First-principles data

Formula; Symmetry; Functional; Remark; Result; lab value
C6H9ClN2O6S; P21; r2SCAN+rVV10; -; "convex hull distance ΔE_hull 514 meV per atom; cohesive energy Ec 4.22 eV per atom; density ρ 1.89 g/cm^3"; -
NpCu2Na2Se4; C2/m; r2SCAN meta-GGA; -; "convex hull distance ΔE_hull 0.0 meV per atom; cohesive energy Ec 3.84 eV per atom; density ρ 5.96 g/cm^3; heat of formation with spin-orbit effects included -1.123 eV per atom"; -
ZnSrBaO3; Cmcm; r2SCAN meta-GGA; -; "convex hull distance ΔE_hull 88 meV per atom; cohesive energy Ec 4.72 eV per atom; density ρ 5.26 g/cm^3"; -
C12H15N3O4; P1; r2SCAN+rVV10; -; "convex hull distance ΔE_hull 240 meV per atom; cohesive energy Ec 4.76 eV per atom; density ρ 1.50 g/cm^3"; -
VRbBr5; Imm2; r2SCAN+U+rVV10; -; "convex hull distance ΔE_hull 156 meV per atom; density ρ 3.20 g/cm^3"; -
TmHI2; R3m; r2SCAN+rVV10; 4f levels left out; "convex hull distance ΔE_hull 0.0 meV per atom; density ρ 6.88 g/cm^3; heat of formation with spin-orbit effects included -1.339 eV per atom"; -
aluminum tantalate (AlTaO4); Pnc2; r2SCAN meta-GGA; -; "convex hull distance ΔE_hull 40 meV per atom; cohesive energy Ec 6.99 eV per atom; density ρ 7.45 g/cm^3; heat of formation with spin-orbit effects included -3.167 eV per atom"; AlTaO4 (alumotantite, Pbcn): density = 7.47 g/cm³
Al2GeS4; Cccm; r2SCAN meta-GGA; -; "convex hull distance ΔE_hull 128 meV per atom; cohesive energy Ec 4.12 eV per atom; density ρ 2.89 g/cm^3"; -
C26H20N2S6; P-1; r2SCAN+rVV10; -; "convex hull distance ΔE_hull 161 meV per atom; cohesive energy Ec 5.09 eV per atom; density ρ 1.59 g/cm^3"; -
copper sulfate (CuSO4); P-1; r2SCAN+U; -; "convex hull distance ΔE_hull 25 meV per atom; density ρ 3.56 g/cm^3"; CuSO4 (chalcocyanite, Pnma): density = 3.89 g/cm³ (calculated from the cell, X-ray cell)
TlLa2NpO8; P2/m; r2SCAN meta-GGA; -; "convex hull distance ΔE_hull 61 meV per atom; cohesive energy Ec 5.84 eV per atom; density ρ 7.93 g/cm^3; heat of formation with spin-orbit effects included -2.777 eV per atom"; -
germanium(IV) sulfate (Ge(SO4)2); C2/c; r2SCAN+rVV10; -; "convex hull distance ΔE_hull 67 meV per atom; cohesive energy Ec 4.37 eV per atom; density ρ 3.11 g/cm^3"; Ge(SO4)2 (phase not stated): density = 3.92 g/cm³
Cd3PAt3; Pm; r2SCAN+rVV10; -; "convex hull distance ΔE_hull 9 meV per atom; density ρ 6.40 g/cm^3; heat of formation with spin-orbit effects included -0.307 eV per atom"; -
CaMg14VO16; Pmmm; r2SCAN+U; -; "convex hull distance ΔE_hull 46 meV per atom; density ρ 3.68 g/cm^3"; -
Al2SrPo4; Cccm; r2SCAN+rVV10; -; "convex hull distance ΔE_hull 0.0 meV per atom; cohesive energy Ec 3.46 eV per atom; density ρ 6.50 g/cm^3; heat of formation with spin-orbit effects included -0.603 eV per atom"; -
ErSm3Tl4S8; R-3m; r2SCAN+rVV10; 4f levels left out; "convex hull distance ΔE_hull 3 meV per atom; density ρ 6.65 g/cm^3; heat of formation with spin-orbit effects included -1.676 eV per atom"; -
PtC6N4H12Cl2; P-1; r2SCAN+rVV10; -; "convex hull distance ΔE_hull 294 meV per atom; cohesive energy Ec 4.22 eV per atom; density ρ 2.54 g/cm^3; heat of formation with spin-orbit effects included -0.125 eV per atom"; -
Pa4TlLi3S12; Im-3; r2SCAN meta-GGA; -; "convex hull distance ΔE_hull 54 meV per atom; cohesive energy Ec 4.99 eV per atom; density ρ 5.23 g/cm^3; heat of formation with spin-orbit effects included -1.602 eV per atom"; -
PuMgO4; P21/c; r2SCAN meta-GGA; -; "convex hull distance ΔE_hull 20 meV per atom; cohesive energy Ec 5.48 eV per atom; density ρ 7.19 g/cm^3; heat of formation with spin-orbit effects included -2.849 eV per atom"; -
Ca3C3Cl2; Cmcm; r2SCAN meta-GGA; -; "convex hull distance ΔE_hull 0.0 meV per atom; cohesive energy Ec 5.21 eV per atom; density ρ 2.55 g/cm^3"; -
CsRb2VCl6; P21/m; r2SCAN+U+rVV10; -; "convex hull distance ΔE_hull 58 meV per atom; density ρ 2.72 g/cm^3"; -
Tm2ErK3Se6; C2/m; r2SCAN+rVV10; 4f levels left out; "convex hull distance ΔE_hull 0.0 meV per atom; density ρ 5.48 g/cm^3"; -
NpBaTlCl6; P-31c; r2SCAN+U; -; "convex hull distance ΔE_hull 93 meV per atom; density ρ 4.02 g/cm^3"; -
SnSr4Te5; I4/mmm; r2SCAN+rVV10; -; "convex hull distance ΔE_hull 20 meV per atom; cohesive energy Ec 4.05 eV per atom; density ρ 5.09 g/cm^3; heat of formation with spin-orbit effects included -1.659 eV per atom"; -